Simulation summary

r2SCAN+U+rVV10 predicts that C8H16CoO12 (P-1, #2) has a largest on-site spin moment (sphere-integrated) of 2.63 μ_B.